First-principles data

Q: What does revPBE give for CsCl-type CoSi [No. 221]?
A: The net moment per formula unit is 0.54 μB.

Q: What does HSE give for CoIrNi4Cu2 [I4/mmm] (remark: another spin order may be lower)?
A: The net moment per formula unit is 6.11 μB.

Q: What does GGA-PBEsol give for FePt2Rh intermetallic [No. 119] (remark: another spin order may be lower)?
A: The net moment per formula unit is 3.48 μB.

Task: estimate the r²SCAN result for Sc4Te3 (scandium telluride) [No. 65].
Answer: net moment per formula unit 0.00 μB

Q: What does r2SCAN+U give for Ti3V5O16 [Cm]?
A: The net moment per formula unit is 5.00 μB.

Task: estimate the HSE result for HoCuAs2 (holmium copper arsenide) [No. 129] (remark: other calculations of this phase find no net moment).
Answer: net moment per formula unit 3.96 μB

Task: estimate the r2SCAN+U result for BaYMnO4 (barium yttrium manganese oxide) [No. 62].
Answer: net moment per formula unit 0.00 μB

Q: What does GGA-PBEsol give for CuFCl [No. 216]?
A: The net moment per formula unit is 0.00 μB.

Q: What does r²SCAN give for BaSr3Pd intermetallic [No. 221]?
A: The net moment per formula unit is 0.36 μB.

Q: What does r²SCAN give for MgAu2S2 (magnesium gold sulfide) [No. 92]?
A: The net moment per formula unit is 0.00 μB.

Q: What does r²SCAN give for Ti2Nb3B6 [Cmmm]?
A: The net moment per formula unit is 0.00 μB.

Q: What does r²SCAN give for Cu2ZnAl3 [Cmcm]?
A: The net moment per formula unit is 0.00 μB.

Q: What does GGA-PBEsol give for PbMoF6 [P312] (remark: another spin order may be lower)?
A: The net moment per formula unit is 2.0 μB.

Q: What does DFT-LDA give for RuCoNi intermetallic [No. 156] (remark: another spin order may be lower)?
A: The net moment per formula unit is 1.99 μB.

Task: estimate the PW91 result for CdMn2S4 (cadmium manganese sulfide) [No. 227] (remark: not the ground state).
Answer: net moment per formula unit 7.98 μB

Q: What does r²SCAN give for Na5V4O8 [P-3m1]?
A: The net moment per formula unit is 0.13 μB.

Q: What does r2SCANh give for CdZn7Ti8N16 [P1]?
A: The net moment per formula unit is 0.00 μB.

Q: What does r2SCAN+U+rVV10 give for Co2B6O9F3(NO3) [No. 146] (remark: the magnetic order is undecided)?
A: The net moment per formula unit is 6.0 μB.

Task: estimate the HSE result for LiAg2CuSi2S6 [Pc].
Answer: net moment per formula unit 0.00 μB

Task: estimate the r²SCAN result for CsZnPO4 [No. 33].
Answer: net moment per formula unit 0.00 μB

Task: estimate the r²SCAN result for Cu3SeBr2 [Imm2].
Answer: net moment per formula unit 0.00 μB

Q: What does r2SCAN+rVV10 give for La3BiO4Cl4 [No. 38]?
A: The net moment per formula unit is 0.00 μB.

Q: What does r²SCAN give for MgAlNbWN4 [No. 51]?
A: The net moment per formula unit is 0.00 μB.

Task: estimate the HSEsol result for Ba7Bi8GeCl40 [No. 3].
Answer: net moment per formula unit 0.00 μB